First-principles data

DFT-r2SCAN run on Cd₂Te₃Zn in P3m1 finished: volume of the conventional unit cell = 197.8 Å³, number of atoms in the cell = 6
DFT (LDA) run on C₄MgN₈Zn₃ in R3̄m finished: volume of the conventional unit cell (hexagonal axes) = 494.5 Å³, number of formula units Z = 3
DFT-PBEsol run on AlAs₂In₂N in I4̄m2 finished: volume of the conventional unit cell (Z = 2) = 259.3 Å³
TPSS run on ordered VW₀.₅Mo₀.₅Si₂ in Pmm2 finished: volume of the conventional unit cell (8 atoms) = 110.3 Å³, volume per atom = 13.79 Å³
DFT-r2SCAN run on Li3Ag2AuGa6O12 in P-31m finished: volume of the conventional unit cell = 248.9 Å³, number of atoms in the cell = 24
DFT-HSE06 run on B₆NbSc₂ in P6/mmm finished: volume of the conventional unit cell = 85.69 Å³, number of formula units Z = 1
PW91 run on PbSiGeC in R3m finished: volume of the conventional unit cell (hexagonal axes) = 245.6 Å³, number of formula units Z = 3
DFT-r2SCAN run on Ti2SbO2 in I4/mmm finished: volume of the conventional unit cell = 138.7 Å³, number of atoms in the cell = 10
DFT-PBEsol run on Fe₂IrZr₃ in P4/mmm finished: volume of the conventional unit cell (Z = 1) = 96.57 Å³, volume per atom = 16.10 Å³
DFT-r2SCAN run on NiIn3 in Cm finished: volume of the conventional unit cell = 517.0 Å³, number of atoms in the cell = 24
PBE+D3(BJ) run on Sb4Se3Te3 in Pmn21 finished: volume of the conventional unit cell (20 atoms) = 576.6 Å³, volume per atom = 28.83 Å³
optB88-vdW run on rubidium metaborate (RbBO₂) in R3̄c finished: volume of the conventional unit cell (hexagonal axes) = 1147 Å³, number of atoms in the cell = 72
r²SCAN+rVV10 run on Ge₃O₄Zn in Pm finished: volume of the conventional unit cell (Z = 1) = 118.6 Å³
PET-MAD-S 1.6 (machine-learned potential) run on AsBaCdF in P4/nmm finished: volume of the conventional unit cell = 187.7 Å³, number of formula units Z = 2
DFT-r2SCAN run on AlGa₂Ti in I4/mmm finished: volume of the conventional unit cell = 122.6 Å³, number of atoms in the cell = 8
MACE-MPA-0 (machine-learned potential) run on BeS₃Se₂Zn₄ in R3m finished: volume of the conventional unit cell (hexagonal axes) = 613.2 Å³, number of atoms in the cell = 30
DFT-PBEsol run on Au₃RbSe₂ in P3̄m1 finished: volume of the conventional unit cell = 168.2 Å³, number of formula units Z = 1
DFT-r2SCAN run on Ta4Ru in R-3m finished: volume of the conventional unit cell (hexagonal axes) = 254.1 Å³, number of formula units Z = 3
PET-OMAD-S (machine-learned potential) run on LiRhS₂ in P3̄m1 finished: volume of the conventional unit cell = 61.29 Å³, number of atoms in the cell = 4, volume per atom = 15.32 Å³
DFT-HSE06 run on delafossite O₂PdRh finished: volume of the conventional unit cell (hexagonal axes, Z = 3) = 142.6 Å³, volume per atom = 11.88 Å³
DFT-PBE run on RhW in Pm3̄m finished: volume of the conventional unit cell = 30.78 Å³, number of formula units Z = 1, volume per atom = 15.39 Å³
DFT-r2SCAN run on BaPtZn in P63/mmc finished: volume of the conventional unit cell = 156.3 Å³, number of formula units Z = 2
DFT (LDA) run on NbTaZn₂ in P4/mmm finished: volume of the conventional unit cell = 60.81 Å³, number of formula units Z = 1, volume per atom = 15.20 Å³
SevenNet-l3i5 (machine-learned potential) run on SSeSn₂ in P4/mmm finished: volume of the conventional unit cell = 105.4 Å³, number of formula units Z = 1
HSEsol run on CuGeHf₂ in P4/mmm finished: volume of the conventional unit cell (4 atoms) = 67.99 Å³
r²SCAN+U run on NaNi₂O₄ in P2/m finished: volume of the conventional unit cell (14 atoms) = 139.7 Å³
r²SCAN+rVV10 run on AlB₆Nb₂ in P6/mmm finished: volume of the conventional unit cell (Z = 1) = 80.91 Å³
DFT-r2SCAN run on Mg₅N₈Nb₃ in R3̄m finished: volume of the conventional unit cell (hexagonal axes) = 498.7 Å³, number of formula units Z = 3
DFT-PBEsol run on CrMn₂Mo₃V₆ in Cmmm finished: volume of the conventional unit cell (24 atoms) = 308.5 Å³
DFT-r2SCAN run on MgNi₆Sn₆ in P6/mmm finished: volume of the conventional unit cell (Z = 1) = 210.7 Å³, volume per atom = 16.21 Å³
DFT-PBEsol run on K3TaSeTe3 in R3m finished: volume of the conventional unit cell (hexagonal axes) = 863.0 Å³, number of atoms in the cell = 24
DFT-r2SCAN run on WRu4Al3 in Pmmm finished: volume of the conventional unit cell (8 atoms) = 110.0 Å³